Computed values

* SrTa2O6 (Cmcm): r2SCAN net magnetic moment 0.00 μB per atom
* Au2O3 (Fdd2): r2SCAN net magnetic moment 0.00 μB per atom